Computed values

Calculations on tetragonal W2TeO9 (space group P4/mmm) with DFT-PBEsol yield a cell volume V of 164.5 Å³ and a number of atoms in the cell of 12.

Calculations on orthorhombic ZrZnAlIn (space group Pmmm) with DFT-PBEsol yield a volume of the conventional unit cell of 71.86 Å³, a number of formula units Z of 1 and a volume per atom of 17.97 Å³.